DFT results

According to DFT-r2SCAN, CaZn2AlSi [I-4m2, #119] has a calcium 3d density of states at the Fermi energy per eV per calcium atom of 0.21, a zinc 3d density of states at the Fermi energy per eV per zinc atom of 0.008, an aluminum 3p density of states at the Fermi energy per eV per aluminum atom of 0.21 and a silicon 3p density of states at the Fermi energy per eV per silicon atom of 0.14. According to DFT-PBE, NiPS3 [C2/m, #12] (remark: in its own antiferromagnetic order) has a magnetization M of 0.00 Bohr magnetons per atom. At the DFT-r2SCAN level, InB4NAs4 [R3m] (+2.4% biaxial strain in the (10-10) plane) shows a frequency of the lowest Γ-point optical mode (negative values denote imaginary frequencies) of 67.22 1/cm. At the DFT-HSE06 level, Rb2LaCeTe4 [P2/m] shows a calculated minimum direct energy gap of 2.25 eV. According to DFT-r2SCAN, LaScMgIn [F-43m, #216] has a wavelength at the reflectance minimum of 520 nm and a R_min at the reflectivity dip of 51 %. According to DFT-r2SCAN, TaZn2Al [P4/mmm, #123] has an E_f of -0.21 eV/atom. According to DFT-PBE, Ba2SmMnS5 [Cmc2_1, #36] has an E_f of -1.95 eV/atom. At the DFT-HSE06 level, Nb5Si3 [I4/mcm, #140] shows a unit cell dimension a of 6.560 Å and a c of 11.811 Å. As measured, it has a = 10.026, c = 5.072 Å (β, W5Si3 type).